DFT results

When Pt5MnP (P4/mmm) is calculated with r²SCAN, the net moment is 4.72 μB/formula unit.
We ran r2SCAN+U on NiPbLi2O4 (P4122) and found that its total spin moment is 0.00 μB/formula unit.
When Pd5TaTe2 (I4/mmm) is calculated with r²SCAN, the total spin moment per formula unit is 0.00 μB.
We ran PBE+U on MnCoLi2F7 (C2/m) (remark: another spin order may be lower) and found that its magnetic moment is 3.00 μB/formula unit.
When Fe4TiZr (F-43m) is calculated with AM05 (remark: doubtful), the total spin moment is 5.66 μB/formula unit.
When Co2CeGe2 (I4/mmm) is calculated with GGA-PBE, the total moment μ_tot is 0.4 μB per formula unit.
When Co2LiO4 (Imma) is calculated with GGA-PBEsol, the magnetic moment per formula unit is 0.00 μB.
We ran r²SCAN on CaNi2Ga3 (P6/mmm) and found that its total spin moment is 0.00 μB per formula unit.